DFT results

With PET-OMAD-S (machine-learned potential), we obtain for rhombohedral C2GeSi7 (#160) a lowest zone-center optical phonon frequency (negative if imaginary) of 71.67 cm⁻¹. Calculations on 1L WSe2 with an a-In2Si2O7 overlayer with r2SCAN (remark: a learned potential made the glass; this method failed its lab check) yield a ρ (insulator) of 4.184 g/cc and a high-frequency dielectric constant of the insulator of 2.917. Calculations on delta′-NbN (P63/mmc) with r2SCAN yield a magnitude of CQ(N) of 0.372 MHz and a position of the highest-frequency peak in the nitrogen NQR spectrum of 0.279 MHz. Calculations on monoclinic Fe2GaO4 (#15) with r2SCAN+U yield a number of 3d electrons per iron atom in filled states of 5.9, a normalized first moment of the occupied Fe 3d projected density of states about the VBM of -5.44 eV, a number of 4s electrons per gallium atom in filled states of 0.5, a normalized first moment of the occupied Ga 4s projected density of states about the VBM of -7.67 eV, a number of 4p electrons per gallium atom in filled states of 0.7 and a normalized first moment of the occupied Ga 4p projected density of states about the VBM of -5.64 eV. Calculations on tetragonal Y2CoAu (#123) with r2SCAN+SOC yield an orbital contribution to the Co magnetic moment with spins oriented along the c axis of 0.063 μ_B, a m_orb(Y) for M ∥ a of -0.001 μ_B and a m_orb(Co) for M ∥ a of 0.077 μ_B. With r2SCAN, we obtain for monoclinic RbCr5Se8 (#12) an average Bader charge of Rb of 0.83 e, an average Bader charge of Cr of 1.26 e and an average Bader charge of Se of -0.89 e. Calculations on NaEu(C2O4)(SO3)·3H2O (P-1) with r2SCAN+rVV10 yield an energy above the convex hull of 64 meV/atom, a cohesive energy per atom of 4.61 eV per atom and a density of 2.98 g/cc. Calculations on amorphous germanium-antimony-selenium (26 at.% Ge, 30 at.% Sb and 44 at.% Se) with r2SCAN+rVV10 (remark: a learned potential made the glass) yield a harmonic phonon specific heat at 500 K of 0.272 J/(g K) and a harmonic phonon specific heat at 600 K of 0.274 J/(g K).